r2SCAN run on hexagonal GdCl3 finished: absolute value of the nuclear quadrupole coupling constant of chlorine = 10.7 MHz, highest nuclear quadrupole resonance frequency of chlorine = 5.48 MHz
r²SCAN+U run on Sr2MnGaO5 (Fmmm) finished: average electron effective mass = 0.58 m_e
mBJ run on PbCdSSe (P3m1) finished: average electron effective mass = 0.30 m_e
HSE06 run on HfZnCuAl (F-43m) finished: min. optical phonon freq. at Γ (imag. as negative) = 137.2 cm-1
r2SCAN run on Sc2RhIr (P4/mmm) finished: formation energy = -1.10 eV/atom
r²SCAN+U run on SrCuTeO5 (C2/c) finished: maximum local spin magnetic moment μ_spin within a sphere = 0.71 μ_B
r2SCAN run on LaIrCuGe2 (I-4m2) finished: average QTAIM atomic volume of La = 21.2 Å3, average QTAIM atomic volume of Ir = 22.3 Å3, average QTAIM atomic volume of Cu = 13.6 Å3, average QTAIM atomic volume of Ge = 17.9 Å3
r²SCAN+rVV10 run on CaMg2As2(0001) (P-3m1) covered by BN(0001) (P6_3/mmc) finished: work of separation per unit area = 0.36 J/m^2, shortest film–substrate distance = 2.88 Å, interface dipole potential = -0.89 eV
r2SCAN run on ordered Ga0.5Al0.5Sb (R3m) finished: temperature coefficient of the band gap at 300 K = -0.31 meV/K, zero-point renormalisation (ZPR) of E_g = -46 meV, band gap renormalization at 300 K = -111 meV, temperature-induced bandgap shift from 0 K to 300 K = -65 meV, average electronic permittivity ε_el = 12.50
HSE06 run on BiFeCr2O8 (C2/m) finished: theoretical band-gap energy = 1.61 eV
r²SCAN+U run on Sr2CrVO6 (Fm-3m) finished: min. optical phonon freq. = 76 cm-1
r²SCAN shifted to the HSE06 gap run on edenharterite TlPbAs3S6 finished: theoretical E_onset − E_g = 0.06 eV, direct-transition absorption onset at α = 10 × 10⁴ cm⁻¹ = 2.92 eV, optical absorption coefficient for vertical transitions at a wavelength of 589 nm = 0.00 per μm, ideal solar cell efficiency η (thickness L = 0.5 μm, direct absorption) = 12.1 %